HSE06 gives Cl5K2LiMn in Cmc21 a sizes of the largest moments within atomic spheres (Mn) of 4.40 μB.
HSE06 predicts that I6MnRbV in C2 has a sizes of the largest moments within atomic spheres (Mn) of 4.61 μB and a sizes of the largest moments within atomic spheres (V) of 1.99 μB.
HSE06 predicts that Gd5Co2O12 in P1 has a sizes of the largest moments within atomic spheres (Gd) of 6.88 μB, a sizes of the largest moments within atomic spheres (Co) of 1.71 μB and a sizes of the largest moments within atomic spheres (O) of 0.11 μB.
HSE06 predicts that Li3O6TiV2 in P-1 has a sizes of the largest moments within atomic spheres (V) of 1.75 μB.
HSE06 predicts that Co3(SeO3)3·H2O in P-1 has a sizes of the largest moments within atomic spheres (Co) of 2.63 μB.
HSE06 predicts that F8Mn2V in I-42m has a sizes of the largest moments within atomic spheres (Mn) of 4.19 μB and a sizes of the largest moments within atomic spheres (V) of 0.98 μB.
HSE06 predicts that AgNi2GaF8 in Cmmm has a sizes of the largest moments within atomic spheres (Ni) of 1.76 μB.
HSE06 gives F6HgRb2 in Fm-3m a sizes of the largest moments within atomic spheres (Hg) of 0.59 μB and a sizes of the largest moments within atomic spheres (F) of 0.24 μB.